Calculated properties

Within r2SCAN, BaBe$_2$(BO$_3$)F$_3$ in P6$_3$, no. 173 is found to have an EFG V$_{zz}$ (Ba) of 20.6 ×10²¹ V/m², an EFG asymmetry parameter η at the Ba site of 0.16, an unsigned quadrupole coupling constant (QCC) of Ba of 117 MHz and a highest nuclear quadrupole resonance frequency of barium of 58.9 MHz.
Within r2SCAN+SOC, the (11-20) surface of BaPdP in P63/mmc (4.2 Å film) is found to have a surface energy of 0.84 J/m^2.
Within HSE06+SOC, free holes in Sr$_3$O(CO$_4$) in I4/mcm, no. 140 is found to have a maximum S²σ/τ at 300 K for abs(S) ≥ 100 μV/K of 14 ×10¹⁰ W/(m K² s).
An O–Se defect pair ($\mathrm{O_{P}}$–$\mathrm{Se_{P}}$) in zinc blende InP in F$\bar{4}$3m, no. 216 was studied in r2SCAN, where its E$_{bind}$ ($\mathrm{O_{P}}$ (q = +1) + $\mathrm{Se_{P}}$ (q = +1) -> ($\mathrm{O_{P}}$-$\mathrm{Se_{P}}$) (q = +2), energy released on pairing) equals -0.23 eV.
Li$_3$TaNb$_2$Co$_3$Al$_3$ in Cc, no. 9 was studied in PBEsol (remark: doubtful: the gap is so narrow that the bands may be crossed or inverted), where its calculated band gap E$_g$ equals 0.03 eV.
Within r2SCAN and r2SCAN+rVV10, γ-SeO$_2$ (remark: signs depend on the cell's orientation) is found to have an ionic part of the EO coefficient r$_{51}$ of -8.16 pm/V, an ionic part of the EO coefficient r$_{33}$ of -6.21 pm/V, an ionic part of the EO coefficient r$_{13}$ of -2.10 pm/V, an ionic part of the EO coefficient r$_{42}$ of -1.94 pm/V and an ionic part of the EO coefficient r$_{23}$ of 0.77 pm/V.
Hf3TiRu4 in Pmmm was studied in r2SCAN, where its formation energy per atom equals -0.83 eV per atom.
Within B1WC, KCuCl2 in R-3m is found to have a calculated band gap E$_g$ of 4.78 eV.
Within r2SCAN, Li7Nb8O24 in P1 is found to have a distance to the convex hull of 41 meV per atom, a cohesive energy per atom of 6.08 eV per atom and a crystallographic density D$_x$ of 4.59 g/cm3.
Within HSE06, the O 1s photoelectron line of InO in I4/mmm, no. 139 is found to have an E$_B$ measured from E$_{VBM}$ of 527.78 eV.
Ag$_2$CuGaF$_6$ in P2$_1$/c, no. 14 was studied in r2SCAN, where its Ag 4d contribution to N(E$_F$) in states per eV per Ag atom equals 0.001, its Cu 3d contribution to N(E$_F$) in states per eV per Cu atom equals 1.98, its Ga 4s contribution to N(E$_F$) in states per eV per Ga atom equals 0.023, its Ga 4p contribution to N(E$_F$) in states per eV per Ga atom equals 0.011 and its F 2p contribution to N(E$_F$) in states per eV per F atom equals 0.029.
Within r2SCAN, Gd2NF3 in C2/m is found to have an electron effective mass of 16.00 m_e.
Within r2SCAN with HSE06 band edges, N substituting for S ($\mathrm{N_{S}}$) in Mg$_6$SeS$_5$ in C2/m, no. 12 (4g site at (0, 0.33, 0)) is found to have a charge-state transition level (0/-1) referenced to the VBM of 0.50 eV and a charge-state transition level (0/-1) under the CBM of 3.03 eV.
SrPtWO$_6$ in P312, no. 149 was studied in r2SCAN, where its average Bader volume of Sr equals 17.7 Å3, its average Bader volume of Pt equals 12.9 Å3, its average Bader volume of W equals 8.8 Å3 and its average Bader volume of O equals 14.6 Å3.
Within r2SCAN, Ti$_2$Ni$_2$Cu$_2$GaAl in P$\bar{4}$m2, no. 115 is found to have a real dielectric function ε$_1$(633 nm) of 6.2 and an optical dielectric constant (imaginary part, 633 nm) of 13.
Within r2SCAN, Ru2Si on Si(110), with segregated Sb is found to have an interfacial energy per unit area (γ$_{int}$) of -0.16 J/m^2.